Computed values

With PBE, we obtain for CsNbB2O6 (Pmn21, no. 31) a crystallographic density Dx of 3.71 g/cc, a formation energy with respect to competing phases of -18 meV/atom and a cohesive energy per atom of 6.42 eV atom⁻¹.
With PBE, we obtain for U2BC (C2/m, no. 12) a crystallographic density Dx of 15.07 g/cc, a formation energy with respect to competing phases of 91 meV/atom, a cohesive energy per atom of 6.91 eV atom⁻¹ and a density of states at the Fermi energy of 1.54 per eV per atom.
Calculations on LaOBiS2 (P4/nmm, no. 129) with PBE+D3 yield a V/N of 23.0 Å³ per atom.
Calculations on an isolated sheet of NbSSe (P63mc, no. 186) (2 ML) with PBE+D3(BJ) yield an energy of cleavage of 0.57 J/m².
Calculations on CuGaO2 (dopant: Mg, doping density: 10^20.7/cm³, growth: 1100 °C at anion share 1 and Cu share 1) with r2SCAN yield a common logarithm of the number of holes per cubic centimeter of 20.30, an acceptor ionization energy of 0.452 eV and a compensating charge density (log10 of the value in cm⁻³) of 16.2.
Calculations on Ca2RuO4 (Cmce, no. 64) with r2SCAN yield a formation enthalpy of -2.37 eV atom⁻¹.
With r2SCAN+rVV10, we obtain for PbMgMn2O6 (R-3, no. 148) a theoretical Eg (direct) of 2.52 eV.
With r2SCAN, we obtain for Re2RuOs2 (P63/mmc) a magnetic moment per atom of 0.00 μB/atom.